[PBEsol] PtSe2 [Pa-3]: volume of the conventional unit cell = 231.5 Å³, number of atoms in the cell = 12
[PBE+D3(BJ)] HfS3 [P21/m]: volume of the conventional unit cell (8 atoms) = 159.0 Å³, volume per atom = 19.88 Å³
[r2SCAN] Cs3Rb2(SCN)5 [P1]: volume of the conventional unit cell (20 atoms) = 526.2 Å³, volume per atom = 26.31 Å³
[PBE] GaAlAsSb [P3m1]: volume of the conventional unit cell = 106.5 Å³, number of formula units Z = 1
[r2SCAN] distorted 1T-niobium ditelluride: volume of the conventional unit cell (18 atoms) = 497.5 Å³, volume per atom = 27.64 Å³
[PBEsol+D3] MgSe [R3m]: volume of the conventional unit cell (hexagonal axes, 18 atoms) = 466.4 Å³, volume per atom = 25.91 Å³
[r2SCAN] Ba₂VSe₃S [P2₁]: volume of the conventional unit cell = 423.6 Å³, number of atoms in the cell = 14
[mBEEF] Ni₄BP [P4/mmm]: volume of the conventional unit cell = 62.37 Å³, number of atoms in the cell = 6
[PBE+D3(BJ)] Sn₂PtTe₃S₂Se [P3m1]: volume of the conventional unit cell = 219.4 Å³, number of atoms in the cell = 9
[PBEsol] aluminum phosphide [P4₂/mnm]: volume of the conventional unit cell (Z = 4) = 171.5 Å³, volume per atom = 21.44 Å³
[PBEsol] Au₂SnS₃ [Cc]: volume of the conventional unit cell (24 atoms) = 547.0 Å³
[revTPSS] HoCoO3 [Pnma]: volume of the conventional unit cell = 202.8 Å³, number of formula units Z = 4, volume per atom = 10.14 Å³
[MACE-MPA-0 (machine-learned potential)] Ag₂ZnSiS₂Te₂ [Fmm2]: volume of the conventional unit cell = 828.0 Å³, number of atoms in the cell = 32
[PBEsol] SrLuF₅ [C2/c]: volume of the conventional unit cell (Z = 4) = 367.5 Å³
[PET-OMAD-S (machine-learned potential)] CuAu-I ordered In₀.₅Ga₀.₅As: volume of the conventional unit cell (4 atoms) = 101.7 Å³
[MS-PBEl] SrAg₅ [F4̄3m]: volume of the conventional unit cell (Z = 4) = 503.3 Å³, volume per atom = 20.97 Å³